{"formula": "SnAl2SrO6", "sg": "P4/mmm", "xc": "r2SCAN", "volume of the unit cell [Å³]": 102.2, "number of atoms in the cell": 10, "volume per atom [Å³]": 10.22}
{"formula": "ordered In0.5Ga0.5Sb", "sg": "P-4m2", "xc": "PET-MAD-S 1.6 (machine-learned potential)", "unit cell volume [Å³]": 255.3, "number of atoms in the cell": 8}
{"formula": "SnCuCsS3", "sg": "I-4m2", "xc": "r²SCAN+rVV10", "cell volume V (48 atoms) [Å³]": 1226}
{"formula": "Sn5SiN8", "sg": "Pm", "xc": "MS2", "cell volume V [Å³]": 212.0, "number of formula units Z": 1, "volume per atom [Å³]": 15.14}
{"formula": "Pd3CoY4", "sg": "Pmm2", "xc": "r2SCAN", "unit-cell volume [Å³]": 174.9, "number of atoms in the cell": 8, "volume per atom [Å³]": 21.86}
{"formula": "AgNi", "sg": "P4/mmm", "xc": "EAM (force field)", "conventional cell volume [Å³]": 29.09, "number of formula units Z": 1}
{"formula": "KBr2F", "sg": "P4/mmm", "xc": "r²SCAN+rVV10", "cell volume V [Å³]": 106.0, "number of formula units Z": 1}
{"formula": "GaIn3K4S8", "sg": "P1", "xc": "MACE-MPA-0 (machine-learned potential)", "unit cell volume [Å³]": 465.1, "number of formula units Z": 1}
{"formula": "Ga5InAs6", "sg": "P31m", "xc": "PET-MAD-S 1.6 (machine-learned potential)", "unit cell volume [Å³]": 284.7, "number of formula units Z": 1}
{"formula": "TiH2Te2", "sg": "C2/m", "xc": "r²SCAN+rVV10", "cell volume (Z = 2) [Å³]": 230.1}
{"formula": "Al5IrHf", "sg": "P4/mmm", "xc": "r2SCAN", "unit cell volume [Å³]": 117.7, "number of atoms in the cell": 7, "volume per atom [Å³]": 16.82}
{"formula": "MoNb2In3S6", "sg": "P-62m", "xc": "rev-vdW-DF2", "unit-cell volume [Å³]": 247.9, "number of formula units Z": 1, "volume per atom [Å³]": 20.66}
{"formula": "AgPbMgF5", "sg": "Pbcn", "xc": "r2SCAN", "conventional cell volume (Z = 8) [Å³]": 854.4}
{"formula": "NiIrPt2Si4", "sg": "Pm", "xc": "PBE", "unit cell volume (8 atoms) [Å³]": 115.2}
{"formula": "Gd2N", "sg": "R-3m", "xc": "PBEsol+U", "cell volume V (hexagonal axes, Z = 3) [Å³]": 191.7, "volume per atom [Å³]": 21.30}
{"formula": "HfHg", "sg": "P4/mmm", "xc": "r2SCAN", "unit-cell volume (2 atoms) [Å³]": 41.16}